(0001)-oriented PdO2 surface in P-3m1 by r²SCAN+rVV10 => surface energy per unit area 0.24 J/m²
(001)-oriented AlGaCu2Se4 surface in I-42m, a half-occupied layer of Cu termination above 2 Se by r²SCAN => surface energy per unit area 0.36 J/m²